Computed values

KLuIn2Br6 [R3] by r2SCAN+rVV10 (remark: doubtful: it relaxed to a cell whose proportions differ from the given one's by over 8%) => cell volume V (hexagonal axes) 1049 Å³, number of formula units Z 3
Al₅RhMo₂ [P4/mmm] by optB86b-vdW => cell volume V (8 atoms) 119.4 Å³, volume per atom 14.93 Å³
ordered SnS₀.₅Se₁.₅ [C2/m] by LDA => cell volume V 573.6 Å³, number of atoms in the cell 24
Ge₄As₂Te₇ [R3̄m] by r2SCAN+D4 => cell volume V (hexagonal axes, 39 atoms) 1060 Å³
Ca2Mg2PuN4 [C2/m] by r2SCAN => cell volume V (18 atoms) 272.9 Å³, volume per atom 15.16 Å³
ZnSiSe₃ [R3c] by PBE => cell volume V (hexagonal axes, 30 atoms) 627.9 Å³
InNi₂Y [R3̄m] by BLYP => cell volume V (hexagonal axes, Z = 3) 230.4 Å³, volume per atom 19.20 Å³
Ag₄NiPa [P2₁/m] by r2SCAN => cell volume V (Z = 12) 1257 Å³, volume per atom 17.46 Å³
In₃NbHf₂Ti₆ [Cmmm] by MACE-MPA-0 (machine-learned potential) => cell volume V 462.7 Å³, number of formula units Z 2
Sr3SnOS4 [Cmc21] by r2SCAN => cell volume V (36 atoms) 883.1 Å³
Zr₄MgCa₂₃O₃₂ [Cmmm] by r2SCAN0 => cell volume V (Z = 2) 1703 Å³
Ga₂BiN₃ [Cm] by PBEsol => cell volume V 327.1 Å³, number of atoms in the cell 24
Mo₂Ti₃ [R3̄m] by SOGGA11 => cell volume V (hexagonal axes) 249.9 Å³, number of formula units Z 3, volume per atom 16.66 Å³
GaAgTi₂ [I4/mmm] by optB86b-vdW => cell volume V (Z = 2) 128.8 Å³
RuPbCl₆ [C2/m] by r2SCAN+rVV10 => cell volume V (Z = 2) 434.1 Å³
Al₄BNAs₄ [R3m] by r2SCAN => cell volume V (hexagonal axes) 549.7 Å³, number of atoms in the cell 30
TaHf₃SSe₇ [Cm] by PBE+D3(BJ) => cell volume V (Z = 2) 549.5 Å³
Ba₃P₂F₄ [C222] by r2SCANh => cell volume V 843.1 Å³, number of formula units Z 4
alpha-quartz SiO2 [P3221] by PBEsol => cell volume V (9 atoms) 108.8 Å³, volume per atom 12.09 Å³
TaSnS₂ [P6₃/mmc] by r2SCAN => cell volume V 168.1 Å³, number of atoms in the cell 8
Li5Cu2Ge2 [P-3m1] by r2SCAN+rVV10 => cell volume V 120.1 Å³, number of formula units Z 1
copper gallium sulfide (CuGaS₂) [R3m] by PBE => cell volume V (hexagonal axes, Z = 3) 214.4 Å³
Mg3ZnO4 [Pm-3m] by rigid-ion Morse (force field) => cell volume V 75.28 Å³, number of formula units Z 1, volume per atom 9.410 Å³
Sb4S3SeTe2 [Pm] by PET-OMat-S+D3(BJ) (machine-learned potential) => cell volume V (10 atoms) 269.5 Å³, volume per atom 26.95 Å³
Al₄BP₅ [I4̄m2] by PBEsol => cell volume V (Z = 2) 370.9 Å³
TaAlScKO₆ [P4mm] by MACE-MPA-0 (machine-learned potential) => cell volume V (Z = 1) 118.8 Å³
strontium aluminum niobate (Sr₂AlNbO₆) [C2/m] by BLYP => cell volume V (Z = 2) 249.7 Å³
Os₃Nb [Pm3̄m] by HSE06 => cell volume V 58.75 Å³, number of formula units Z 1
MoCaO₃ [Cmcm] by PBEsol => cell volume V 221.3 Å³, number of formula units Z 4, volume per atom 11.06 Å³
ilmenite lithium niobate by PBE => cell volume V (hexagonal axes) 345.6 Å³, number of atoms in the cell 30, volume per atom 11.52 Å³
MoVN₂ [P6̄m2] by PET-OMat-S (machine-learned potential) => cell volume V (Z = 1) 37.68 Å³
PtZr₄Si₃ [Pm] by PBE => cell volume V (Z = 1) 147.9 Å³